## YPtPdIn, (110)-oriented slab, approximately 12 Å thick, with Cd on the outermost In sites
hybrid DFT (HSE06) results
density of states within about 0.2 eV of the Fermi level: 0.434 states/eV per atom

## Mn6NiBi2 [No. 189]
LDA (VWN) results
remark: not the ground state
density of states within about 0.2 eV of the Fermi level: 1.081 states/eV per atom
spin polarisation near the Fermi level: -31.52 %
largest spin moment on one atom: 3.159 μB

## Au3Zn2 [No. 71], keeping the Au3Cu2 lattice
HSE12 results
density of states within about 0.2 eV of the Fermi level: 0.212 states/eV per atom

## ordered Si0.5Ge0.125Sn0.375 [No. 3], +1.2% uniaxial strain parallel to [001]
AM05 results
density of states within about 0.2 eV of the Fermi level: 0.037 states/eV per atom
energy relative to the unstrained cell: 0.859 meV/atom
uniaxial stress, positive in tension: 0.916 GPa

## Ru2Co2NiSi10 [No. 12], (110) face, film thickness 9.1 Å
hybrid DFT (HSE06) results
density of states within about 0.2 eV of the Fermi level: 0.247 states/eV per atom

## Ba3Zn2Sn4 [No. 12], (001) biaxial strain, ε = +2%
BEEF-vdW results
density of states within about 0.2 eV of the Fermi level: 0.278 states/eV per atom

## HfIrSn [No. 189]
DFT (r2SCAN) results
density of states within about 0.2 eV of the Fermi level: 0.190 states/eV per atom

## Zr2Fe2Al [No. 71], +3% uniaxial strain parallel to [100]
DFT-LDA results
density of states within about 0.2 eV of the Fermi level: 0.762 states/eV per atom
energy relative to the unstrained cell: 5.774 meV/atom
uniaxial stress, positive in tension: 4.037 GPa

## γ''-NbNi3 [I4/mmm], +1.5% biaxial strain in the (001) plane
TM results
density of states within about 0.2 eV of the Fermi level: 0.439 states/eV per atom
mean Fermi velocity: 3.898 10⁵ m/s

## ZrCo2Sb2 [P-3m1], at 3 GPa
LAK results
density of states within about 0.2 eV of the Fermi level: 0.642 states/eV per atom

## SrAg2Ge2 [No. 139]
AM05 results
density of states within about 0.2 eV of the Fermi level: 0.302 states/eV per atom

## YZn3Cu2 [No. 65]
DFT (PBEsol) results
density of states within about 0.2 eV of the Fermi level: 0.477 states/eV per atom
shear modulus (Hill average): 49.57 GPa
Young's modulus (Hill average): 128.7 GPa
Poisson's ratio (Hill average): 0.298
longitudinal speed of sound in a polycrystal: 4.822 km/s
transverse speed of sound in a polycrystal: 2.587 km/s

## LaIrGa3 [No. 107]
DFT (PBEsol) results
density of states within about 0.2 eV of the Fermi level: 0.578 states/eV per atom

## Fe3Pt3Sb2As [P-6], on the lattice of Fe3Ni3Sb2As
MS0 results
density of states within about 0.2 eV of the Fermi level: 0.383 states/eV per atom
spin polarisation near the Fermi level: 5.88 %
largest spin moment on one atom: 2.513 μB

## MoRh [No. 123]
DFT-LDA results
density of states within about 0.2 eV of the Fermi level: 0.499 states/eV per atom
mean Fermi velocity: 7.513 10⁵ m/s
energy relative to the Pmma structure: 18.02 meV/atom

## shandite-type Ni3In2Se2
optB88-vdW results
density of states within about 0.2 eV of the Fermi level: 0.579 states/eV per atom

## Ru3ZnSi2 [No. 123], pressurized to 3 GPa
DFT-LDA results
density of states within about 0.2 eV of the Fermi level: 0.625 states/eV per atom

## Y4Ru3Ni, (100) film, about 7 Å thick ({110} on the underlying cubic axes)
DFT (PBEsol) results
density of states within about 0.2 eV of the Fermi level: 1.053 states/eV per atom

## plutonium monoantimonide [No. 225]
DFT (PBEsol) results
density of states within about 0.2 eV of the Fermi level: 4.118 states/eV per atom
mean Fermi velocity: 0.687 10⁵ m/s
spin polarisation near the Fermi level: 97.57 %
shear modulus (Hill average): 33.83 GPa
Young's modulus (Hill average): 86.56 GPa
elastic constant C11: 187.6 GPa

## CaAuAs [No. 189]
hybrid DFT (HSE06) results
density of states within about 0.2 eV of the Fermi level: 0.025 states/eV per atom

## Pt2Ni3Al5 [No. 10], (110) face, film thickness 10.9 Å
DFT (PBEsol) results
density of states within about 0.2 eV of the Fermi level: 0.449 states/eV per atom

## La6SbBi5 [No. 12], (010) face, film thickness 13.9 Å
DFT (PBEsol) results
density of states within about 0.2 eV of the Fermi level: 0.331 states/eV per atom

## TaNb2W2Ti [Cmmm]
GAM results
density of states within about 0.2 eV of the Fermi level: 1.191 states/eV per atom

## Ag2CuSbTe4 [No. 121], (100) face, film thickness 12.4 Å
DFT (PBEsol) results
density of states within about 0.2 eV of the Fermi level: 0.450 states/eV per atom

## Sn3SiGe4 [Amm2], +0.5% biaxial strain in the (100) plane
DFT (r2SCAN) results
density of states within about 0.2 eV of the Fermi level: 0.051 states/eV per atom
energy relative to the unstrained cell: 0.552 meV/atom
mean in-plane stress, positive in tension: 0.624 GPa

## CePdGa6 [No. 123]
optPBE-vdW results
remark: doubtful
density of states within about 0.2 eV of the Fermi level: 1.141 states/eV per atom

## HfNiBi [No. 216]
DFT (r2SCAN) results
density of states within about 0.2 eV of the Fermi level: 0.568 states/eV per atom
mean Fermi velocity: 5.131 10⁵ m/s

## Zr2TiGe [Cmcm]
WC results
density of states within about 0.2 eV of the Fermi level: 0.873 states/eV per atom

## TaWMo2P4 [No. 38]
hybrid DFT (HSE06) results
density of states within about 0.2 eV of the Fermi level: 0.266 states/eV per atom

## Au3InSn2 [P4mm], on the lattice of Co3InSn2
rev-vdW-DF2 results
density of states within about 0.2 eV of the Fermi level: 0.300 states/eV per atom

## Ba2Zn [I4/mcm]
DFT-LDA results
density of states within about 0.2 eV of the Fermi level: 1.094 states/eV per atom

## tantalum monosulfide [No. 187]
DFT-LDA results
density of states within about 0.2 eV of the Fermi level: 0.572 states/eV per atom
mean Fermi velocity: 6.645 10⁵ m/s